First-principles data

formula, space group, functional, theoretical lowest direct bandgap [eV], theoretical fundamental gap including spin–orbit effects [eV]
AlAsS4, I222, hybrid DFT (HSE06), 2.99, 2.86
Ag2BeSnSe4, I-4, hybrid DFT (HSE06), 1.41, 1.35